{"formula": "Y2InB2", "sg": "Cmmm", "xc": "DFT-r2SCAN", "E_f [eV atom⁻¹]": -0.58}
{"formula": "ScPO4", "sg": "P2/c, #13", "xc": "vdW-DF", "calculated Eg^dir [eV]": 3.825}
{"formula": "CaAu2F8", "sg": "I422", "case": "holes", "xc": "HSE06+SOC", "300 K Seebeck coefficient when doped to 1e+18 carriers per cubic centimeter [μV/K]": 759, "300 K Seebeck coefficient when doped to 1e+19 carriers per cubic centimeter [μV/K]": 561, "300 K Seebeck coefficient when doped to 1e+20 carriers per cubic centimeter [μV/K]": 365, "300 K Seebeck coefficient when doped to 1e+21 carriers per cubic centimeter [μV/K]": 185}
{"formula": "Mg3BeAl8O16", "sg": "P63mc", "case": "at 300 K", "xc": "DFT-r2SCAN", "median MFP of heat-carrying phonons [nm]": 88, "median group velocity of heat-carrying phonons [km s⁻¹]": 5.4, "median phonon lifetime (heat-carrying modes) [ps]": 12}
{"formula": "HfTi3C2As2", "sg": "P3m1", "xc": "DFT-r2SCAN", "occupied As 4s band center relative to the Fermi level [eV]": -11.20, "per-atom electron population of the occupied As(4p) states": 3.7, "occupied As 4p band center relative to the Fermi level [eV]": -3.28}
{"formula": "BeCd3Se4", "sg": "P-43m, #215", "case": "Se-on-Cd antisite", "xc": "r2SCAN+rVV10 with HSE06 band edges", "full width at half maximum of the emission band at 300 K for hole capture at charge -2 [eV]": 0.37}
{"formula": "SbO5S", "sg": "P-1, #2", "case": "(100) facet, top layer O, then S, O, 2 O and O, from the bulk band edges", "xc": "DFT-HSE06", "surface EA [eV]": 5.82}
{"formula": "Cs5P5Se12", "sg": "P-4, #81", "xc": "r2SCAN+rVV10", "formation energy relative to the convex hull [meV atom⁻¹]": 0.0, "E_coh per atom [eV atom⁻¹]": 3.20, "crystal density [g/cm³]": 4.05}
{"formula": "InNaRb2P2", "sg": "Ibam, #72", "xc": "r2SCAN+rVV10", "minimum indium–phosphorus bond distance d_min [Å]": 2.64, "minimum sodium–phosphorus bond distance d_min [Å]": 2.92, "minimum rubidium–phosphorus bond distance d_min [Å]": 3.47}
{"formula": "Cu2SiSeS2", "sg": "Imm2, #44", "case": "substitutional F on the Se site", "xc": "r2SCAN with HSE06 band edges", "full width at half maximum of the emission band at 300 K for hole capture at charge 0 [eV]": 0.23}
{"formula": "Na2BiAsSe4", "sg": "P2/m", "xc": "r2SCAN+rVV10", "minimum arsenic–selenium bond distance d_min [Å]": 2.75, "minimum bismuth–selenium bond distance d_min [Å]": 2.91, "minimum sodium–selenium bond distance d_min [Å]": 2.92}
{"formula": "RuK2O3", "sg": "P63/m, #176", "xc": "DFT-r2SCAN", "E_f [eV atom⁻¹]": -1.42}
{"formula": "kesterite ZnCu2GeS4", "sg": "I-4, #82", "case": "absolute temperature 300 K", "xc": "DFT-r2SCAN", "median MFP of heat-carrying phonons [nm]": 160, "median group velocity of heat-carrying phonons [km s⁻¹]": 2.7, "median phonon lifetime (heat-carrying modes) [ps]": 50}
{"formula": "Y4BiTe3", "sg": "I4/mmm", "xc": "r2SCAN+rVV10", "density of states at the Fermi energy including spin-orbit interaction [per eV per atom]": 0.51}
{"formula": "Mg4AlB10", "sg": "P6/mmm", "xc": "DFT-r2SCAN", "L*": 71, "a* value": 2, "CIELAB b*": 6, "C*ab": 6}
{"formula": "Ba5As3", "sg": "P63/mcm, #193", "case": "biaxial ε∥ = +4.5%, (0001) plane", "xc": "DFT-r2SCAN", "remark": "doubtful", "energy relative to the unstrained structure [meV atom⁻¹]": 31.99}
{"formula": "RuMgSi4", "sg": "I4/mcm, #140", "xc": "DFT-r2SCAN", "Ru quadrupolar coupling constant CQ (absolute value) [MHz]": 22.9, "highest ν_NQR(Ru) [MHz]": 6.88, "main component Vzz of the EFG tensor at Si [×10²¹ V/m²]": 2.19, "EFG asymmetry (Si)": 0.53}
{"formula": "VP", "sg": "Pnma, #62", "xc": "DFT-r2SCAN", "average interband ε₂ between 800 and 2500 nm": 35}
{"formula": "NbLiAs2O6", "sg": "C2, #5", "xc": "DFT-HSE06", "calculated Eg^dir [eV]": 4.57, "calculated band gap in the presence of spin-orbit coupling [eV]": 4.48}
{"formula": "PtLa3Ge2", "sg": "Pnma, #62", "xc": "DFT-r2SCAN", "μ_0M_s [T]": 0.065, "DOS spin polarization at EF [%]": 52}
{"formula": "CuCoLa2C", "sg": "P4/mmm, #123", "xc": "DFT-r2SCAN", "unscreened Drude plasma frequency ħω_p [eV]": 2.83, "minimum unscreened plasma energy over polarizations [eV]": 2.60, "lowest plasmon frequency [eV]": 12.58, "−Re(ε)/Im(ε) at a wavelength of 633 nm": 0.04, "total solar absorptance of an opaque surface [%]": 46, "visible transmittance T_vis at a film thickness of 10 nm [%]": 29}
{"formula": "Au2MgS2", "sg": "I-42d, #122", "xc": "r2SCAN+rVV10", "volume [Å3/atom]": 22.6}
{"formula": "LiNb2O4", "sg": "Pnnm", "xc": "DFT-r2SCAN", "Drude plasma frequency [eV]": 2.61, "Fermi-surface rms average of vF [×10⁵ m/s]": 2.46, "λ × ρ0 [×10⁻¹⁶ Ω m²]": 20.6, "ωp,min [eV]": 0.76, "largest intraband plasma frequency [eV]": 3.23, "resistivity–mean free path product along the best axis [×10⁻¹⁶ Ω m²]": 14.2}
{"formula": "Pm-3n Mo3Ga(100) on P-1 Ca2V2O7(100)", "xc": "r2SCAN+rVV10", "remark": "this method failed a lab check: work of separation", "interface separation energy [J/m^2]": 1.70}